DFT results

m-hafnium(IV) oxide, pair made of La substituting for Hf and La substituting for Hf by hybrid DFT (HSE06) (remark: the host may rearrange around La_Hf–La_Hf(+1); a lower state of La_Hf–La_Hf(+1) may be missing; the host may rearrange around La_Hf(+1)) → pairing energy for (La_Hf-La_Hf)¹⁺ from La_Hf⁰ + La_Hf¹⁺ (positive = bound) 0.88 eV
rutile germanium(IV) oxide (P4₂/mnm, no. 136), pair made of an O vacancy and Ga substituting for Ge by DFT (r2SCAN) → pairing energy for (Ga_Ge-V_O)¹⁺ from Ga_Ge¹⁻ + V_O²⁺ (positive = bound) 1.07 eV, pairing energy for (Ga_Ge-V_O)¹⁻ from Ga_Ge¹⁻ + V_O⁰ (positive = bound) 0.34 eV